r²SCAN predicts that K₂ZrTiO₅ in Cmc2₁ has a volume of the conventional unit cell (36 atoms) of 550.1 Å³.
HSE06 predicts that TiAuTl in F-43m has a volume of the conventional unit cell (Z = 4) of 254.2 Å³.